First-principles data

MACE-MPA-0 (machine-learned potential) run on orthorhombic Sr4AuCu3 in Pmm2 finished: cell volume = 233.6 Å³, number of formula units Z = 1
HSE06 run on Ta3V3CN2 in P3m1 finished: cell volume V = 107.4 Å³, number of atoms in the cell = 9
r2SCAN run on trigonal HfTaSe4 in P3m1 finished: unit-cell volume (Z = 1) = 151.3 Å³
r2SCAN run on Zr3ON3Br in Cmcm finished: unit cell volume (Z = 4) = 491.5 Å³
HSE06 run on monoclinic In5Al3P8 in Cm finished: unit cell volume = 754.5 Å³, number of atoms in the cell = 32
PBE run on tetragonal Gd2NiO4 in I4/mmm finished: unit cell volume = 180.7 Å³, number of formula units Z = 2
PET-OMat-S (machine-learned potential) run on cubic W7Co in Im-3m finished: unit cell volume = 249.9 Å³, number of formula units Z = 2
PBEsol run on orthorhombic In5P2AsSb2 in Imm2 finished: unit cell volume = 586.9 Å³, number of atoms in the cell = 20, volume per atom = 29.35 Å³
PBE run on hexagonal calcium tellurite (CaTeO3) in P6_3mc finished: cell volume (10 atoms) = 197.3 Å³
PBE+D3(BJ) run on hexagonal La5Sb3 in P6_3/mcm finished: cell volume V = 515.8 Å³, number of atoms in the cell = 16
r2SCAN run on cubic HfPdGe in F-43m finished: unit cell volume (Z = 4) = 226.9 Å³
PBEsol run on tetragonal SnMoO4 in I4_1md finished: unit-cell volume = 282.6 Å³, number of formula units Z = 4
TM run on tetragonal Ti3Pt2Si in P4/mmm finished: volume of the conventional unit cell = 88.53 Å³, number of atoms in the cell = 6
r2SCAN+D3(BJ)-ATM run on orthorhombic PNbO4 in Cmcm finished: volume of the unit cell (Z = 4) = 262.5 Å³
PBEsol run on Ti4CoHg3 in P4/mmm (remark: doubtful: it relaxed to a cell whose proportions differ from the given one's by over 8%) finished: unit-cell volume = 132.7 Å³, number of formula units Z = 1
rev-vdW-DF2 run on tetragonal PbTiO2S in P4/mmm finished: cell volume (5 atoms) = 77.04 Å³